Simulation summary

arsenic pentafluoride (AsF5) (I4/m) by r2SCAN+rVV10 shifted to the HSE06 gap → RI at 589 nm (polarization ⊥ c) 1.48, refractive index nc at 589 nm 1.47
InDy3S6 (Pnnm) by r2SCAN shifted to the HSE06 gap → refractive index along the a axis at 589 nm 2.83, nb(589 nm) 2.97, refractive index nc at 589 nm 2.86